formula & space group & theory & result \\
\hline
Ga3GdIn7RbTe12 & C2 & r²SCAN+rVV10 & cell volume V 1554 Å³; number of formula units Z 2; volume per atom 32.37 Å³ \\
La2N3Sc & P1 & r2SCAN meta-GGA & unit cell volume (72 atoms) 1189 Å³ \\
Al2AsGa4P5 & P1 & r2SCAN meta-GGA & cell volume 248.6 Å³; number of formula units Z 1; volume per atom 20.71 Å³ \\
Ba2CeF8Na & I-4m2 & r²SCAN+U & unit cell volume 420.0 Å³; number of atoms in the cell 24; volume per atom 17.50 Å³ \\